Q: What does MACE-MPA-0 (machine-learned potential) give for Ir2CuAl (Fm-3m)?
A: The polycrystalline longitudinal sound velocity is 5.010 km/s, the vt (polycrystal) is 2.575 km/s and the ΘD (elastic) is 361.4 K.